Computed values

crystal & symmetry & case & theory & result \\
\hline
hexagonal vanadium monoselenide & P6$_3$/mmc, hexagonal & on the lattice of NiSe & PBE & net magnetization 0.79 Bohr magnetons per atom \\
orthorhombic Zn$_2$Ni$_3$Th & Cmmm, orthorhombic & - & r2SCAN & mass density 9.97 g/cc; cohesive energy E$_c$ 4.19 eV atom⁻¹; total DOS at the Fermi energy 0.69 per eV per atom \\